Calculated properties

| Crystal | Space group | Method | Result |
|---|---|---|---|
| TcCuF<sub>6</sub> | R-3 | WC | unit cell volume (hexagonal axes) 296.2 Å³; number of atoms in the cell 24 |
| wurtzite boron phosphide | - | GGA-PBEsol | cell volume V (Z = 2) 46.18 Å³ |
| KCuMnS2 | I-4m2 | r²SCAN | cell volume V 203.7 Å³; number of formula units Z 2 |
| Y<sub>2</sub>MnSi | Amm2 | r²SCAN | cell volume 187.7 Å³; number of atoms in the cell 8 |
| CdS | P63/mmc | GGA-PBEsol | cell volume (4 atoms) 80.34 Å³; volume per atom 20.08 Å³ |
| CuLi | Pm-3m | MS2 | unit-cell volume 23.92 Å³; number of atoms in the cell 2; volume per atom 11.96 Å³ |
| Sc<sub>2</sub>IrAg | P4/mmm | rMS-RPBEl | unit cell volume 72.71 Å³; number of formula units Z 1; volume per atom 18.18 Å³ |
| MgAl<sub>3</sub>ON<sub>3</sub> | Pmn2<sub>1</sub> | r²SCAN | unit cell volume (Z = 2) 172.8 Å³ |
| cubic SZO | - | revTPSS | volume of the unit cell (Z = 1) 72.05 Å³ |
| rock-salt germanium monosulfide | - | PET-OMat-S (machine-learned potential) | volume of the conventional unit cell 160.7 Å³; number of atoms in the cell 8; volume per atom 20.09 Å³ |
| Lu2AlSi2 | Immm | r²SCAN | unit-cell volume (Z = 2) 188.7 Å³ |
| Ti<sub>6</sub>Al<sub>2</sub>C | P-62m | GGA-PBEsol | volume of the unit cell 132.7 Å³; number of atoms in the cell 9 |